First-principles data

Task: estimate the DFT-r2SCAN result for Al₄CO₃Ti₈ in P3̄m1.
Answer: mean ε2 over 800–2500 nm (interband only, no Drude term) 33

Q: What does DFT-r2SCAN give for Ti₂AlSn₃ intermetallic in Amm2?
A: The mean ε2 over 800–2500 nm (interband only, no Drude term) is 28.